Q: What does r²SCAN give for Ti at the Ta position (TiTa) (site 3 of 3) in NbTa3C4 [R-3m] (with 5.56% titanium)?
A: The unit-cell parameter a is 3.154 Å, the c-axis lattice parameter is 61.86 Å, the avg. dopant–NN distance (6 neighbors) is 2.212 Å and the relative variation of the volume per atom is -0.314 %.